First-principles data

When RuO2 [P42/mnm] is calculated with PET-OMAD-S (machine-learned potential), the unit cell volume is 61.76 Å³ and the number of atoms in the cell is 6. When Ag6CrCuF12 [#148] is calculated with PBE+U, the volume of the unit cell (hexagonal axes, Z = 3) is 937.8 Å³.